{"formula": "Sb3GaAs4", "sg": "P3m1, no. 156", "xc": "DFT-PBEsol", "volume of the conventional unit cell [Å³]": 229.8, "number of atoms in the cell": 8}
{"formula": "lithium oxide (LiO2)", "sg": "R-3m, no. 166", "xc": "DFT-r2SCAN", "unit cell volume (hexagonal axes) [Å³]": 80.91, "number of atoms in the cell": 9, "volume per atom [Å³]": 8.990}
{"formula": "silver indium tin antimonide (Ag4InSnSb2)", "sg": "P-4m2, no. 115", "xc": "DFT-PBEsol", "volume of the conventional unit cell (8 atoms) [Å³]": 168.5}
{"formula": "Sr5Mn2O9", "sg": "Cm", "xc": "r2SCAN+U", "unit-cell volume (32 atoms) [Å³]": 447.0, "volume per atom [Å³]": 13.97}
{"formula": "intermetallic WPd3Au", "sg": "Cm, no. 8", "xc": "DFT-r2SCAN", "volume of the conventional unit cell [Å³]": 153.1, "number of atoms in the cell": 10}
{"formula": "AgTi4SiN2", "sg": "P-6m2, no. 187", "xc": "DFT-r2SCAN", "cell volume [Å³]": 103.1, "number of atoms in the cell": 8}
{"formula": "L12 InNi3", "xc": "rSCAN", "unit cell volume (4 atoms) [Å³]": 50.52, "volume per atom [Å³]": 12.63}
{"formula": "intermetallic Fe5Ir", "sg": "C2/m, no. 12", "xc": "MACE-MPA-0 (machine-learned potential)", "cell volume [Å³]": 150.2, "number of atoms in the cell": 12, "volume per atom [Å³]": 12.52}
{"formula": "Ba5B3O9Cl", "sg": "C222_1, no. 20", "xc": "DFT-r2SCAN", "volume of the conventional unit cell (Z = 4) [Å³]": 1238}
{"formula": "Zr2GaN", "sg": "C2/m", "xc": "DFT-HSE06", "volume of the unit cell [Å³]": 127.5, "number of atoms in the cell": 8, "volume per atom [Å³]": 15.94}
{"formula": "SiC3", "sg": "R3m, no. 160", "xc": "SevenNet-0 (machine-learned potential)", "unit-cell volume (hexagonal axes, Z = 3) [Å³]": 96.84, "volume per atom [Å³]": 8.070}
{"formula": "BaMg2O3", "sg": "Cmc21", "xc": "DFT-r2SCAN", "cell volume V (24 atoms) [Å³]": 361.9, "volume per atom [Å³]": 15.08}